Calculated properties

Q: What does r²SCAN+rVV10 give for the 121Sb Mössbauer spectrum of Ba2PtSb2 [C2/m]?
A: The site-averaged isomer shift δ$_{IS}$ (rel. to InSb) is 0.80 mm/s.

Q: What does r²SCAN+U give for AgNiF$_{4}$ [P2$_{1}$/c]?
A: The B/G is 3.23, the longitudinal sound velocity v$_{L}$ is 5.05 km/s, the transverse wave speed c$_{T}$ is 2.37 km/s, the average acoustic velocity is 2.66 km/s, the Debye characteristic temperature is 341 K and the minimal lattice thermal conductivity (k$_{min}$) is 1.0 W m⁻¹ K⁻¹.

Task: estimate the r2SCAN result for TbAu3Al7 [R-3c].
Answer: avg. Im ε$_{inter}$ for λ from 800 to 2500 nm 25

Q: What does r²SCAN with HSE06 band edges give for Co on Mg's site in Mg3HgS4 [Pmn21] (site 2a at 0 0.17 0)?
A: The zero-phonon line for electron capture in charge state +1 is 2.47 eV, the reorganization energy for electron capture by the q = +1 defect is 0.38 eV, the mean phonon energy E$_{ph}$ for capture of an electron by the +1 charge state is 35 meV, the Huang–Rhys factor (lower bound) for electron capture in the +1 charge state is 10.7, the classical electron capture barrier for charge state +1 is 2.89 eV and the emission maximum assuming radiative electron capture by a center of charge +1 is 2.09 eV.

Task: estimate the r2SCAN result for BaSi [Cmcm].
Answer: unscreened intraband plasma energy 1.83 eV, lowest of the three principal unscreened plasma energies 1.43 eV, ħω of the lowest plasmon 10.86 eV, absorptance averaged over the solar spectrum in the opaque limit 62 %, luminous transmittance of a 10 nm thick film 32 % and bandwidth of hyperbolic dispersion 0.00 eV

Task: estimate the r2SCAN result for an isolated S solute atom in epsilon1-Cu$_{3}$Ge [Pmmn].
Answer: solution energy of S on the Ge site 0.56 eV, E$_{sol}$(S_Ge) at the solubility limit 1.42 eV, ΔV per S-for-Ge substitution 1.3 Å3 and binding energy between a vacancy and substitutional sulfur on the germanium site 0.30 eV

Task: estimate the r²SCAN + SOC result for Cu2FeZr3S8 [R-3m].
Answer: magnetocrystalline anisotropy constant -0.48 MJ/m³ and magnetic anisotropy ΔE -0.83 meV per magnetic atom

Task: estimate the r2SCAN result for Y$_{3}$Mg$_{3}$RhZn$_{2}$ [P$\bar{6}$2m].
Answer: Y 4d PDOS per atom integrated over occupied states 2.4, occupied Y 4d band center relative to the Fermi level -1.52 eV, Rh 4d PDOS per atom integrated over occupied states 8.8, occupied Rh 4d band center relative to the Fermi level -2.16 eV, Zn 3d PDOS per atom integrated over occupied states 9.9 and occupied Zn 3d band center relative to the Fermi level -7.19 eV

Task: estimate the r²SCAN+rVV10 shifted to the HSE06 gap result for C$_{8}$H$_{9}$BrF$_{3}$NO [P1].
Answer: direct-transition absorption onset at α = 1 × 10⁴ cm⁻¹ 5.35 eV, computed onset–gap separation (E$_{onset}$ − E$_{gap}$) 0.08 eV, direct-transition absorption onset at α = 10 × 10⁴ cm⁻¹ 5.44 eV, 589 nm absorption coefficient due to k-conserving transitions 0.00 per μm and ideal solar cell efficiency η (thickness L = 0.5 μm, direct absorption) 0.0 %

Task: estimate the r²SCAN+rVV10 result for cubic Li$_{3}$Sb(100) covered by orthorhombic Ag$_{2}$SiO$_{3}$(001).
Answer: work of separation per unit area 2.34 J m-2, shortest nearest-neighbour distance across the interface 1.80 Å and interface dipole (ID) 2.12 eV

Q: What does r²SCAN+rVV10 give for Ba$_{2}$NiAlN$_{3}$ [Pca2$_{1}$]?
A: The site magnetic moment (max.) is 1.03 Bohr magnetons, the magnetization is 0.00 T and the energy by which FM order is favored over the best competing order is -39 meV per magnetic atom.

Task: estimate the r2SCAN result for Hf$_{2}$TiPd$_{4}$As$_{4}$ [Pm].
Answer: computed band gap with SOC 0.00 eV

Task: estimate the r2SCAN result for RbSbB$_{2}$O$_{6}$ [Cc].
Answer: d$_{NN}$(B–O) 1.35 Å, d$_{NN}$(Sb–O) 1.95 Å and d$_{NN}$(Rb–O) 2.80 Å

Q: What does r²SCAN+rVV10 with HSE06 band edges give for WSe$_{2}$ monolayer on an Al(110) electrode (remark: this method failed a lab check: a barrier's change between two contacts, against spectra)?
A: The electron barrier height is 0.604 eV and the hole barrier height is 1.146 eV.

Q: What does BLYP give for Mg$_{2}$RuH$_{6}$ [Fm$\bar{3}$m]?
A: The minimum optical phonon frequency ω$_{min}$ at the Γ point (imaginary modes negative) is -383.4 cm-1, the ε$_{∞}$ (isotropic average) is 5.033, the zero-frequency electronic refractive index (directional average) is 2.243 and the extraordinary minus ordinary refractive index is 0.000.

Q: What does r²SCAN+U shifted to the HSE06 gap give for Ag2MgCoF6 [P21/c]?
A: The direct-transition absorption onset at α = 1 × 10⁴ cm⁻¹ is 4.25 eV, the computed onset–gap separation (E$_{onset}$ − E$_{gap}$) is 1.02 eV, the direct-transition absorption onset at α = 10 × 10⁴ cm⁻¹ is 6.36 eV, the 589 nm absorption coefficient due to k-conserving transitions is 0.00 per μm and the ideal solar cell efficiency η (thickness L = 0.5 μm, direct absorption) is 0.1 %.

Q: What does r2SCAN give for Bi$_{4}$Mg(P$_{2}$O$_{7}$)$_{4}$ [P1]?
A: The hull distance is 70 meV atom⁻¹, the cohesive energy E$_{c}$ is 4.97 eV/atom, the mass per unit volume is 4.39 g/cm^3 and the formation energy per atom including spin-orbit coupling is -2.055 eV/atom.

Task: estimate the r2SCAN result for Cd2ZnS3 [Imm2].
Answer: hole mass along the a-axis 0.50 m₀, hole effective mass along [001] 0.90 m₀ and hole mass along the b-axis 1.6 m₀

Q: What does r2SCAN give for La$_{2}$Pd$_{4}$AgZn$_{3}$ [P$\bar{4}$m2]?
A: The ΔH$_{f}$ is -0.62 eV/atom.

Task: estimate the PBEsol result for YNi$_{4}$GaAl$_{2}$ [R$\bar{3}$m].
Answer: minimum optical phonon frequency ω$_{min}$ at the Γ point (imaginary modes negative) 105.3 cm-1

Q: What does r²SCAN+rVV10 give for Cu$_{2}$SiTe$_{3}$ [Cc] (at 300 K)?
A: The phonon thermal conductivity is 7.0 W m⁻¹ K⁻¹, the k$_{L}$ (no isotope scattering) is 7.1 W m⁻¹ K⁻¹, the lattice thermal conductivity κ$_{L}$ for 100 nm grains is 3.1 W m⁻¹ K⁻¹, the thermal diffusivity of the lattice is 4.6 mm²/s, the isochoric heat capacity per unit volume is 1.53 MJ/(m³ K) and the anharmonic phonon linewidth as a percentage of phonon frequency (weighted by heat capacity) is 1.2.

Task: estimate the HSE06 result for Ba$_{3}$Hf$_{2}$VO$_{9}$ [C2/m].
Answer: largest absolute integrated magnetization in any V atomic sphere 0.79 Bohr magnetons

Task: estimate the r2SCAN result for WIr$_{2}$Pt$_{2}$ [P4/m] (1 + 1 superlattice).
Answer: mass per unit volume 21.33 g/cm^3, average nearest-neighbor distance 2.709 Å, unit cell dimension a 6.188 Å, unit-cell edge length c 3.897 Å, average nearest-neighbor distance around Pt (CN = 12) 2.770 Å and average nearest-neighbor distance around Ir (CN = 12) 2.765 Å

Q: What does r²SCAN + SOC give for electrons in PbZrO3 [R-3c]?
A: The thermopower S with 1e+18 carriers/cm³ at 300 K is -505 μV K⁻¹, the thermopower S with 1e+19 carriers/cm³ at 300 K is -309 μV K⁻¹, the thermopower S with 1e+20 carriers/cm³ at 300 K is -135 μV K⁻¹ and the thermopower S with 1e+21 carriers/cm³ at 300 K is -56 μV K⁻¹.